Simulation summary

formula	space group	theory	remark	result
Cu2IrNi5	Immm	v2-sregTM	-	total magnetic moment per formula unit 1.77 μB
S2Ta3	I4/mmm	r²SCAN+D4	-	net moment per formula unit 0.00 μB
BaCoO8S2	P-3	r²SCAN+U	-	total spin moment 0.00 μB/formula unit
AgCuBeSiTe4	I-4	HSE06+D3	-	magnetic moment 0.00 μB/formula unit
In3MnS8Zn2	R-3m	HSE06	another spin order may be lower	net moment per formula unit 4.00 μB
MnPRb	P4/nmm	HSE12s	other calculations of this phase find no net moment	total spin moment 4.48 μB/formula unit
Li2Mn2NiO5	Immm	r²SCAN+U	-	magnetic moment 0.00 μB/formula unit
Fe2Ni2PdPt	P4/mmm	LDA	another spin order may be lower	total spin moment per formula unit 7.46 μB
Bi2Na3PuTe6	C2/m	r²SCAN+rVV10	-	magnetic moment 5.00 μB per formula unit
CuGeMnNiO6	R3	PBEsol	not the ground state	magnetic moment 4.0 μB per formula unit
TiSbCO5	Cmce	r²SCAN+U+rVV10	-	magnetic moment 0.00 μB/formula unit
AgCo2NbNi2	Imm2	r2SCAN	another spin order may be lower	total magnetic moment 2.89 μB per formula unit
cubic O3RbTa	-	HSE06	-	M_tot 0.00 μB per formula unit
FeSnAs2O8	C2/m	PBE+U	another spin order may be lower	magnetic moment 4.00 μB/formula unit
FeMg5O6	C2/m	r²SCAN+U	-	magnetic moment 0.00 μB/formula unit
matlockite (ClFPb)	P4/nmm	r2SCAN	-	M_tot 0.00 μB per formula unit
GeN4SnZn2	Pmn2_1	r2SCAN	-	total magnetic moment 0.00 μB per formula unit
N7Si4SrY	P6_3mc	r2SCAN	-	total magnetic moment per formula unit 0.00 Bohr magnetons
Eu2Ir3Pt	R-3m	PBEsol	another spin order may be lower	M_tot 12.92 μB per formula unit
Au5Bi2Sb4	P-3m1	LDA	-	net moment 0.00 μB/formula unit
Al13FN2O26Zn4	P-1	r²SCAN+rVV10	-	total spin moment 0.00 μB/formula unit
B6CeCr2	Immm	PBE	-	M_tot 0.00 μB per formula unit
Mn8MoW3	P3m1	r2SCAN	-	total spin moment 0.57 μB per formula unit
Ge5SSe4	Cmc2_1	r²SCAN+rVV10	-	total spin moment 0.00 μB per formula unit